DFT results

scandium iron gallium antimonide Sc6Fe16Ga7Sb in I4/mmm by r2SCAN meta-GGA → magnetic moment per formula unit 0.00 μB
NaCa14Ru(O2)16 in I4/mmm by r2SCAN meta-GGA → magnetic moment per formula unit 5.00 μB
ZrSnO4 in P-421m by r2SCAN meta-GGA → magnetic moment per formula unit 0.00 μB
tellurium trioxide in R-3 by r2SCAN+rVV10 → magnetic moment per formula unit 0.00 μB
strontium lanthanum cobalt phosphide SrLa3Co4P4 in P4mm by DFT (PBE) (remark: another spin order may be lower) → magnetic moment per formula unit 2.63 μB
GeBr2 in R-3m by r2SCAN meta-GGA → magnetic moment per formula unit 0.00 μB
InSbTe3 in P2_1/m by r2SCAN+rVV10 → magnetic moment per formula unit 0.00 μB
GdPdAu6 intermetallic in Fm-3m by r2SCAN meta-GGA (remark: the magnetic order is undecided) → magnetic moment per formula unit 7.33 μB
AgSiAsTe in Pca21 by r2SCAN meta-GGA → magnetic moment per formula unit 0.00 μB
Re3S3SeTe2 in Cm by TASK (remark: another spin order may be lower) → magnetic moment per formula unit 1.00 μB
sodium hexachloroniobate in C2 by r2SCAN+rVV10 → magnetic moment per formula unit 0.00 μB
V2Co4PtGeSi4 in I4mm by DFT (PBEsol) (remark: another spin order may be lower) → magnetic moment per formula unit 1.88 μB
ZrCu5 in F-43m by r2SCAN meta-GGA → magnetic moment per formula unit 0.00 μB
LiPdCu6 intermetallic in I4/mmm by r2SCAN meta-GGA → magnetic moment per formula unit 0.00 μB
praseodymium copper germanide PrCu2Ge2 in I4/mmm by DFT (PBE) (remark: 4f moments left out) → magnetic moment per formula unit 0.00 μB
sodium magnesium indium telluride Na2MgIn3Te6 in R-3m by r2SCAN+rVV10 → magnetic moment per formula unit 0.00 μB